Task: estimate the r2SCAN+U result for Ba3Cr2O8 (barium chromate(V)) (C2).
Answer: electron mass (at 3° from a) 8.8 m_e, electron mass (along b) 14 m_e and electron mass (at 3° from the normal to the ab plane) 22 m_e

Task: estimate the r2SCAN result for Sc6PtGe2Se3 (C2/m).
Answer: mean Bader charge (Sc) 1.64 e, mean Bader charge (Pt) -1.90 e, mean Bader charge (Ge) -1.85 e and mean Bader charge (Se) -1.41 e

Task: estimate the r2SCAN result for the complex formed by Zr-site Mg and Zr-site La (Mg_{Zr}–La_{Zr}) in baddeleyite (zirconium oxide) (remark: the host may rearrange around La_Zr–Mg_Zr(-1)).
Answer: binding energy (positive if they attract) (La_Zr(-1) + Mg_Zr(0) → La_Zr–Mg_Zr(-1)) 0.95 eV

Task: estimate the PBEsol+DMFT result for ordered Ta0.5Nb0.5Fe2 (P-3m1).
Answer: largest lasting moment of a d shell in the paramagnet 0.761 μB, largest instantaneous moment of a d shell 1.985 μB and mass enhancement of the quasiparticles 1.849

Q: What does r2SCAN give for Hg3(AsO4)2 (mercury(II) arsenate) (P21/c)?
A: The mean electron mass is 0.39 electron masses.

Q: What does r2SCAN give for LaIr2P (Cmcm)?
A: The field gradient Vzz (La) is -7.14 ×10²¹ V/m², the quadrupole coupling size (La) is 35.6 MHz, the highest NQR line (La) is 7.59 MHz, the field gradient Vzz (P) is -2.97 ×10²¹ V/m² and the field gradient's asymmetry (P) is 0.26.

Q: What does r2SCAN give for K2O15Si6Ti (P-1)?
A: The shear modulus is 41.8 GPa, the Young's modulus is 105 GPa, the Poisson ratio is 0.26, the density is 2.78 g/cm³, the hydrostatic bulk modulus is 66.9 GPa and the universal anisotropy index is 1.0.
In experiments on it, the density is 2.76 g/cm³ (davanite, measured specific gravity).

Q: What does r2SCAN give for Co3MnTa2 (R-3m)?
A: The absorption of a small sphere in water (400 to 700 nm) is 11 μm²/μm³ and the absorption of a small sphere in water (700 to 1350 nm) is 3.0 μm²/μm³.